Simulation summary

r2SCAN+U+rVV10 predicts that KAgMnBr$_{5}$ (space group C2/c) has a partial DOS of Ag 4d states at E$_{F}$ per eV and Ag atom of 0.16, a partial DOS of Mn 3d states at E$_{F}$ per eV and Mn atom of 0.059 and a partial DOS of Br 4p states at E$_{F}$ per eV and Br atom of 0.13.
DD-RSH-CAM gives interstitial aluminum in dmitryivanovite (CaAl$_{2}$O$_{4}$) a trap level E$_{t}$ − E$_{v}$ (+3/+1) of 6.31 eV and a trap depth E$_{c}$ − E$_{t}$ (+3/+1) of 2.23 eV.
r2SCAN+rVV10 gives MgCd2Br6 (space group C2/m) an EFG V$_{zz}$ (Mg) of 0.18 ×10²¹ V/m², an electric field gradient asymmetry η at the magnesium nucleus of 0.07, an unsigned quadrupole coupling constant (QCC) of Mg of 0.867 MHz, a highest nuclear quadrupole resonance frequency of magnesium of 0.260 MHz, an EFG V$_{zz}$ (Cd) of 0.92 ×10²¹ V/m² and an electric field gradient asymmetry η at the cadmium nucleus of 0.59.
r2SCAN predicts that Al2IrO6 (space group P42/mnm) has a theoretical density of 6.67 g/cm³, an E$_{compound}$ − E$_{competing}$ phases of 42 meV per atom, an energy of cohesion of 5.62 eV atom⁻¹ and an electronic density of states at the Fermi level N(E$_{F}$) of 0.13 per eV per atom.
r2SCAN gives Ba$_{2}$Ag$_{5}$Zn$_{5}$ (space group Pmmm) a hyperbolic bandwidth of 0.00 eV and an interband ε$_{2}$ averaged over 800–2500 nm of 37.
rVV10 gives C4H4N8O2 (space group P21/c) (at 1.5 GPa) a lowest Γ-point phonon frequency excluding acoustic modes (imaginary reported as negative) of 59.18 cm⁻¹.
MACE-MPA-0 (machine-learned potential) gives MgSc2Au (space group P4/mmm) a lowest Γ-point phonon frequency excluding acoustic modes (imaginary reported as negative) of 86.15 cm⁻¹.
r2SCAN+rVV10 gives CrO$_{3}$ (space group Ama2) a mean net atomic charge of Cr from Bader analysis of 2.20 e and a mean net atomic charge of O from Bader analysis of -0.73 e.
r2SCAN gives MnFeIrGa (space group F-43m) a calculated E$_{g}$ (with SOC) of 0.00 eV.
r2SCAN predicts that LiBaNb$_{2}$O$_{6}$F (space group I$\bar{4}$m2) has an unsigned quadrupole coupling constant (QCC) of Ba of 26.3 MHz, a highest nuclear quadrupole resonance frequency of barium of 13.1 MHz, an EFG V$_{zz}$ (Nb) of 9.13 ×10²¹ V/m², an electric field gradient asymmetry η at the niobium nucleus of 0.04, an unsigned quadrupole coupling constant (QCC) of Nb of 70.6 MHz and a highest nuclear quadrupole resonance frequency of niobium of 11.8 MHz.
PET-MAD-S 1.6 (machine-learned potential) gives TaHfW$_{4}$ (space group C2/m) a Hill-averaged shear modulus G$_{H}$ of 94.30 GPa, a VRH Young's modulus of 242.6 GPa, a Poisson's ratio (Voigt–Reuss–Hill average) of 0.286, a polycrystalline longitudinal sound velocity of 4.203 km s⁻¹, a shear sound speed (polycrystalline) of 2.300 km s⁻¹ and a θ$_{D}$^el of 297.0 K.
r2SCAN predicts that K$_{2}$ZnSi$_{2}$O$_{6}$ (space group C222$_{1}$) has a theoretical density of 3.13 g/cm³, an E$_{compound}$ − E$_{competing}$ phases of -17 meV per atom and an energy of cohesion of 5.26 eV atom⁻¹.
r2SCAN predicts that ScHf2Pt9 (space group P4/mmm) has an EFG V$_{zz}$ (Sc) of 0.28 ×10²¹ V/m², an electric field gradient asymmetry η at the scandium nucleus of 0.00, an unsigned quadrupole coupling constant (QCC) of Sc of 1.47 MHz, a highest nuclear quadrupole resonance frequency of scandium of 0.315 MHz and an electric field gradient asymmetry η at the hafnium nucleus of 0.00.
LDA gives RhPt2 (space group P-3m1) a V/N of 14.3 Å3/atom.
r2SCAN predicts that Ti$_{2}$Fe$_{3}$Ga (space group P6$_{3}$/mmc) has an enthalpy of formation of -0.32 eV atom⁻¹.
r2SCAN predicts that AuIn2Ga (space group R3m) has a G-modulus of 9.5 GPa, an E-modulus of 27.1 GPa, a Poisson ratio (ν) of 0.42, a theoretical density of 8.80 g/cm³, a K of 56.5 GPa and an A$_{U}$ of 1.6.